| Formula | Space group | Theory | Remark | Result |
|---|---|---|---|---|
| monoclinic MnPS3 | C2/m | HSE06+D3 | D3 may have made this false | unit cell volume 391.2 Å³; number of formula units Z 4 |
| Ga4BiSb3 | P-43m | HSE06 | - | unit cell volume 237.3 Å³; number of formula units Z 1; volume per atom 29.66 Å³ |
| cubic Ca-Mg-Y-Zn compound CaMgYZn | F-43m | SevenNet-l3i5 (machine-learned potential) | - | unit cell volume (16 atoms) 415.4 Å³ |
| MgZn2O3 | Cm | MACE-MPA-0+D3(BJ) (machine-learned potential) | - | unit cell volume 289.0 Å³; number of atoms in the cell 24; volume per atom 12.04 Å³ |
| cubic Lu-Pd compound LuPd3 | Pm-3m | PET-MAD (a learned potential that was trained on r²SCAN), at its own relaxed structure and not DFT's | - | unit cell volume 66.52 Å³; number of atoms in the cell 4 |
| cubic Nb3Sn | - | r2SCAN | - | unit cell volume (Z = 2) 149.2 Å³; volume per atom 18.65 Å³ |
| monoclinic AlSiP | Cm | PBEsol | - | unit cell volume 244.9 Å³; number of formula units Z 4; volume per atom 20.41 Å³ |
| trigonal PdRuF6 (palladium ruthenium fluoride) | P-3 | SevenNet-0 (machine-learned potential) | - | unit cell volume (Z = 3) 334.5 Å³ |